Calculated properties

We ran HSE06 hybrid DFT on interstitial Cl (Clᵢ) diffusion in BN (zinc-blende, q=-1) (remark: The final single points moved r2SCAN's barrier by +0.13 eV, so it depends on the k-points, or on which electronic state a run finds; At the highest saddle the closed shell isn't the lowest electronic state; If the spin changes on the way, to 2 unpaired electrons, the barrier in r2SCAN in the smaller cell could be as low as 2.69 eV; this method missed its lab check) and found that its energy barrier for migration in three dimensions is 2.97 eV.